ClCrO [Pmmn, No. 59] was studied in r2SCAN+U+rVV10, where its volume of the unit cell equals 94.86 Å³ and its number of formula units Z equals 2.